Q: What does r²SCAN give for MnO₂Se₂Y₂ in P4̄m2?
A: The V/N is 19.0 Å³ per atom.